PBEsol+DMFT gives the (100) surface of YFe2GeP (space group I4mm) (3.9 Å film) an electronic heat capacity coefficient γ of 49.350 mJ/(mol K²).
PBEsol+DMFT predicts that FeMn4 intermetallic (space group I4/m) (remark: not the ground state) has an electronic heat capacity coefficient γ of 33.265 mJ/(mol K²).
PBEsol+DMFT gives the (0001) face of Co2AuSn4 intermetallic (space group R-3m) (9.0 Å film) an electronic heat capacity coefficient γ of 10.255 mJ/(mol K²).
PBEsol+DMFT gives ScCoZn intermetallic (space group Imma) (-2% biaxial strain in the (100) plane) an electronic heat capacity coefficient γ of 5.781 mJ/(mol K²).
PBEsol+DMFT predicts that cobalt germanide (CoGe) (space group R-3m) has an electronic heat capacity coefficient γ of 10.918 mJ/(mol K²).
PBEsol+DMFT gives molybdenum vanadium sulfide (MoV2S6) (space group R-3) (+2.4% uniaxial strain along [11-20]) an electronic heat capacity coefficient γ of 23.031 mJ/(mol K²).
PBEsol+DMFT predicts that palladium iron telluride (PdFe2Te4) (space group C2/m) has an electronic heat capacity coefficient γ of 37.618 mJ/(mol K²).
PBEsol+DMFT gives cobalt gallium germanide (Co4Ga3Ge) (space group R-3m) (on the lattice of Co4Ga3Sn) an electronic heat capacity coefficient γ of 53.424 mJ/(mol K²).
PBEsol+DMFT predicts that the (001) face of tantalum niobium oxide (TaNb2O6) (space group P42/mnm) (4.4 Å film) has an electronic heat capacity coefficient γ of 17.901 mJ/(mol K²).
PBEsol+DMFT gives Ni5Au intermetallic (space group Cmmm) an electronic heat capacity coefficient γ of 120.12 mJ/(mol K²).
PBEsol+DMFT predicts that CrRu2 intermetallic (space group P63/mmc) has an electronic heat capacity coefficient γ of 5.283 mJ/(mol K²).
PBEsol+DMFT predicts that NiAu4 intermetallic (space group I4/m) has an electronic heat capacity coefficient γ of 10.160 mJ/(mol K²).
PBEsol+DMFT gives BaNbAs2 (space group R-3m) an electronic heat capacity coefficient γ of 10.492 mJ/(mol K²).
PBEsol+DMFT gives niobium sulfide (NbS2) (space group P63/mmc) an electronic heat capacity coefficient γ of 5.385 mJ/(mol K²). Experiment gives NbS2 (phase not stated) a Sommerfeld coefficient of 10.71 mJ/(mol K²).
PBEsol+DMFT gives Hf2MoRu intermetallic (space group P4/mmm) an electronic heat capacity coefficient γ of 7.948 mJ/(mol K²).
PBEsol+DMFT predicts that Pt2Ni2CuRu3 (space group Fmmm) has an electronic heat capacity coefficient γ of 43.792 mJ/(mol K²).
PBEsol+DMFT predicts that calcium ruthenium copper silicide (CaRuCuSi2) (space group I-4m2) (-1.5% biaxial strain in the (001) plane) has an electronic heat capacity coefficient γ of 6.580 mJ/(mol K²).
PBEsol+DMFT predicts that CoAg3Ti3Al intermetallic (space group C222) has an electronic heat capacity coefficient γ of 42.064 mJ/(mol K²).
PBEsol+DMFT predicts that Ti2SiGe (space group Cmmm) has an electronic heat capacity coefficient γ of 6.316 mJ/(mol K²).
PBEsol+DMFT predicts that Ba4Rh2AuZn intermetallic (space group P-6m2) has an electronic heat capacity coefficient γ of 15.072 mJ/(mol K²).
PBEsol+DMFT predicts that V2CAs2 (space group R-3m) (+1.5% biaxial strain in the (0001) plane) has an electronic heat capacity coefficient γ of 9.515 mJ/(mol K²).
PBEsol+DMFT gives MnFe2Pt intermetallic (space group I-4m2) (remark: not the ground state) an electronic heat capacity coefficient γ of 52.00 mJ/(mol K²).
PBEsol+DMFT predicts that Co3Mo3Pt2 intermetallic (space group Pmm2) has an electronic heat capacity coefficient γ of 30.512 mJ/(mol K²).
PBEsol+DMFT gives CoPt intermetallic (space group P-3m1) (-0.5% biaxial strain in the (0001) plane) an electronic heat capacity coefficient γ of 43.12 mJ/(mol K²).